DFT results

At the r2SCAN + spin-orbit coupling level, holes in the valence band of monoclinic K<sub>3</sub>HSe<sub>2</sub>O<sub>8</sub> (tripotassium hydrogen diselenate) (space group No. 15) (remark: The holes are so heavy that they may hop rather than move in bands, which the calculation assumes) shows a thermoelectric power at 900 K and a carrier density of 1e+18 cm⁻³ of 830 μV/K, a thermoelectric power at 900 K and a carrier density of 1e+19 cm⁻³ of 632 μV/K, a thermoelectric power at 900 K and a carrier density of 1e+20 cm⁻³ of 434 μV/K and a thermoelectric power at 900 K and a carrier density of 1e+21 cm⁻³ of 237 μV/K.
According to HSE06 + spin-orbit coupling, holes in Ag2ZnSiO4 (space group I-4) has a thermoelectric power at 900 K and a carrier density of 1e+18 cm⁻³ of 871 μV/K, a thermoelectric power at 900 K and a carrier density of 1e+19 cm⁻³ of 673 μV/K, a thermoelectric power at 900 K and a carrier density of 1e+20 cm⁻³ of 474 μV/K and a thermoelectric power at 900 K and a carrier density of 1e+21 cm⁻³ of 276 μV/K.